DFT results

Q: What does DFT (r2SCAN) give for Sr2PdAu4Ga3 in P-4m2?
A: The strontium electric field gradient (Vzz) is 1.08 ×10²¹ V/m², the asymmetry parameter η of the Sr EFG tensor is 0.23, the Sr NQCC (absolute value) is 7.96 MHz and the highest ν_NQR(Sr) is 1.32 MHz.